{"compound": "In7GaSe5S3", "space_group": "P3m1", "system": "P = 4.5 GPa", "method": "r²SCAN+D3(BJ)", "calculated band gap [eV]": 0.96}
{"compound": "BiVO4 (bismuth orthovanadate)", "space_group": "C2/m", "method": "r²SCAN0", "calculated band gap [eV]": 4.77}
{"compound": "SiH8", "space_group": "I-4m2", "system": "P = 1 GPa", "method": "GLLB-SC", "calculated band gap [eV]": 11.55}
{"compound": "Na4Sn3F10", "space_group": "C2/c", "method": "HSE06", "calculated band gap [eV]": 4.22}